Within MS0, AlRhH₆ in R-3m is found to have a conventional cell volume (hexagonal axes) of 160.4 Å³ and a number of atoms in the cell of 24.